DFT results

r²SCAN predicts that Al5CuSe8 [F-43m] has a lattice thermal conductivity in its best direction at 300 K by the Boltzmann equation in r2SCAN of 5.62 W/(m K).
HSE predicts that the (100) surface plane of CuCeOS [P4/nmm] (d_slab = 3.8 Å) has a computed band gap of 1.9 eV.
r²SCAN gives Sr2Sb2O2Se3 [C2/m] an electron effective mass of 0.33 m_e.
r2SCAN+rVV10 gives the (010) surface plane of Tl3In2O10H5 [Pmn2_1] a surface energy of 0.9 J/m2.
r2SCAN with HSE06 band edges gives a native Be interstitial in ordered BeTe0.5Se0.5 [I-42d] a transition level above valence band (+2/+1) of 1.61 eV, a transition level below conduction band (+2/+1) of 1.34 eV, a transition level above valence band (+1/0) of 1.74 eV, a transition level below conduction band (+1/0) of 1.21 eV and a transition level above valence band (0/-1) of 2.90 eV.
r2SCAN+rVV10 predicts that HfAg2KCl8 [P-1] has a band centre from the Fermi level (filled shells, Cl 3p) of -2.44 eV.
r2SCAN+rVV10 predicts that LiMnO4·3H2O [P6_3mc] has a mean phonon frequency (Li) of 362 cm-1, a mean phonon frequency (Mn) of 444 cm-1, a mean phonon frequency (O) of 416 cm-1 and a mean phonon frequency (H) of 1663 cm-1.
r2SCAN with HSE06 band edges gives a Ge-site vacancy in strontium metagermanate [P-1] (2i site at (0.25, 0.79, 0.71), under the growth conditions most favorable for the defect) a formation energy with Fermi level in mid gap of 4.26 eV.
r2SCAN shifted to the HSE06 gap with spin–orbit coupling predicts that lutetium triiodide [R-3] has a refractive index at long wavelengths of 2.11, an electronic permittivity of 4.44, a refractive index at 589 nm of 2.20, a birefringence at long wavelengths of 0.035, a birefringence at 589 nm of 0.046 and a Abbe number of 17.
r2SCAN+rVV10 predicts that tetragonal Sr4P2O(001) on trigonal SiO2(01-11) has a work of separation of 1.28 J/m², a shortest distance across of 2.19 Å and an interface dipole of -1.35 eV.
r²SCAN predicts that Be17Ta2 [R-3m] has a resistivity times mean free path along worst axis of 16.7 ×10⁻¹⁶ Ω m².
r2SCAN shifted to the HSE06 gap predicts that silver plumbite [C2/c] has a refractive index at long wavelengths of 2.51, an electronic permittivity of 6.30, a refractive index at 589 nm of 2.71, a birefringence at long wavelengths of 0.064, a birefringence at 589 nm of 0.087 and an onset of direct absorption at 1 per μm of 2.95 eV.
r²SCAN predicts that LaNiPdAl [P63mc] has a plasma frequency of 4.59 eV, a rms Fermi velocity of 5.10 ×10⁵ m/s, a resistivity times mean free path of 12.7 ×10⁻¹⁶ Ω m², a lowest plasma frequency of 3.60 eV, a highest plasma frequency of 5.02 eV and a resistivity times mean free path along best axis of 11.1 ×10⁻¹⁶ Ω m².
GGA-PBEsol predicts that SnSr2Sb2 [Cmc2_1] has a bulk modulus of 34 GPa.
r2SCAN+rVV10, against HSE06's band edges predicts that a Sb dopant on a Sn site in Sn2BeMgAs4 [I-4] has a defect's donor level, below the conduction-band bottom of 0.48 eV, a defect's acceptor level, above the valence-band top of 1.16 eV and a defect's deepest level, from the nearer band edge of 0.48 eV.
r²SCAN gives γ-disodium molybdate an energy above hull of 37 meV/atom, a cohesive energy of 4.94 eV/atom and a density of 3.27 g/cm³. Measurements on Na2MoO4 (cubic, H1_1 type, Fd-3m) find a density of 3.6 g/cm³.